compound, space group, theory, result
LuFe5P3, "Pnma, #62", r²SCAN, cell volume V 466.9 Å³; number of formula units Z 4
SrSn3O7, "P-1, #2", r²SCAN, unit-cell volume 274.8 Å³; number of atoms in the cell 22
SnCdS2, "R-3m, #166", MACE-MPA-0 (machine-learned potential), cell volume V (hexagonal axes) 275.4 Å³; number of formula units Z 3
AgCdGaTe3, "Cm, #8", r²SCAN+rVV10, conventional cell volume (Z = 2) 380.0 Å³
Ga2AlP2As, P-3m1, r²SCAN, conventional cell volume (Z = 1) 103.7 Å³; volume per atom 17.28 Å³
In3Al2P2Sb3, "Imm2, #44", PET-OMAD-S (machine-learned potential), unit cell volume 565.5 Å³; number of formula units Z 2
KSn2Se4, "Cm, #8", r²SCAN, cell volume V 941.9 Å³; number of atoms in the cell 28
Mo6Ru7, "R-3m, #166", PET-OMat-S (machine-learned potential), "volume of the conventional unit cell (hexagonal axes, Z = 3) 587.5 Å³"